First-principles data

Q: What does r²SCAN give for silver orthoborate (space group No. 155)?
A: The onset of interband transitions is 0.42 eV, the absorptance averaged over the solar spectrum in the opaque limit is 81 %, the daylight transmittance of a 10 nm film is 72 %, the width of the hyperbolic frequency range is 0.00 eV and the avg. Im ε_inter for λ from 800 to 2500 nm is 2.9.

Task: estimate the r2SCAN+rVV10 result for Sr2AuP2 (space group C2/m).
Answer: onset of interband transitions 0.42 eV, absorptance averaged over the solar spectrum in the opaque limit 63 %, daylight transmittance of a 10 nm film 36 %, width of the hyperbolic frequency range 0.00 eV and avg. Im ε_inter for λ from 800 to 2500 nm 4.2